Simulation summary

At the r2SCAN with spin–orbit coupling level, holes in the valence band of calcium nitride bromide (space group R-3m, rhombohedral) (remark: The holes are so heavy that they may hop rather than move in bands, which the calculation assumes) shows a thermopower S with 1e+18 carriers/cm³ at 900 K of 941 uV/K, a thermopower S with 1e+19 carriers/cm³ at 900 K of 743 uV/K, a thermopower S with 1e+20 carriers/cm³ at 900 K of 545 uV/K and a thermopower S with 1e+21 carriers/cm³ at 900 K of 346 uV/K.